Calculated properties

1. rhombohedral ZrGe3Si2N8 (R-3m): MS0 unit cell volume (hexagonal axes) 422.7 Å³, number of atoms in the cell 42, volume per atom 10.06 Å³
2. A15 Ta3Sb: PBEsol conventional cell volume 143.8 Å³, number of formula units Z 2
3. trigonal Bi2PbO6 (P-31m): r²SCAN+rVV10 cell volume V 141.8 Å³, number of atoms in the cell 9, volume per atom 15.76 Å³
4. Au5Al4 (Immm): r2SCAN cell volume (18 atoms) 296.8 Å³
5. orthorhombic HfYO2N (P2_12_12_1): r2SCAN unit cell volume 256.4 Å³, number of formula units Z 4
6. orthorhombic hafnium germanate (HfGeO4) (Pmmm): PBE unit cell volume (12 atoms) 136.8 Å³, volume per atom 11.40 Å³
7. ScZr2ZnN (P4/mmm): r2SCAN unit cell volume (5 atoms) 85.81 Å³, volume per atom 17.16 Å³
8. trigonal cadmium monosulfide (CdS) (P3_121): r2SCAN (remark: doubtful) unit-cell volume (Z = 3) 134.7 Å³
9. rock-salt NaBr (Fm-3m): vdW-DF2 cell volume 220.9 Å³, number of atoms in the cell 8
10. monoclinic Al3Cu2Ru5 (P2/m): PBEsol volume of the conventional unit cell 129.4 Å³, number of formula units Z 1
11. trigonal GaAlZr10Si6 (P-31m): r2SCAN unit cell volume (18 atoms) 333.4 Å³, volume per atom 18.52 Å³
12. tetragonal VK4P2I2 (P4_2/m): r2SCAN cell volume V 775.1 Å³, number of formula units Z 2
13. orthorhombic GaIn2BP4 (Pmm2): PBEsol volume of the conventional unit cell (8 atoms) 160.3 Å³
14. hexagonal RuLiN (P6_3mc): TPSS unit-cell volume 76.18 Å³, number of atoms in the cell 6, volume per atom 12.70 Å³
15. orthorhombic CaLiNaBr4 (Imma): r²SCAN+rVV10 cell volume 796.6 Å³, number of atoms in the cell 28
16. monoclinic Au3AgCa2Ge2S8 (P2): PBEsol unit cell volume 358.5 Å³, number of atoms in the cell 16
17. orthorhombic CrV2Nb3 (Cmmm): r2SCAN volume of the unit cell 184.5 Å³, number of formula units Z 2
18. monoclinic Cd2Mg2STe3 (Cm): HSEsol unit cell volume 490.6 Å³, number of formula units Z 2, volume per atom 30.66 Å³
19. EuNiGe3 (I4mm): SevenNet-l3i5 (machine-learned potential) unit cell volume (Z = 2) 188.7 Å³, volume per atom 18.87 Å³
20. monoclinic GaPt2CuO6 (C2/m): r²SCAN+U unit-cell volume (20 atoms) 275.2 Å³
21. rhombohedral PbZnF6 (R-3): r2SCAN cell volume (hexagonal axes, Z = 3) 274.8 Å³
22. antiperovskite InLa3O: HSE06 unit cell volume 130.9 Å³, number of formula units Z 1
23. hexagonal Ta2TiCN2 (P-6m2): r2SCAN (remark: doubtful) conventional cell volume (6 atoms) 64.58 Å³
24. tetragonal NiPtZrSi2 (I-4m2): MACE-MPA-0 (machine-learned potential) cell volume 148.2 Å³, number of atoms in the cell 10, volume per atom 14.82 Å³